Simulation summary

ZrCu₂Ge₂ in I4/mmm
functional: r2SCAN meta-GGA
enthalpy of formation: -0.32 eV per atom

GaV₄N₂S in P6̄m2
functional: r2SCAN meta-GGA
enthalpy of formation: -0.97 eV per atom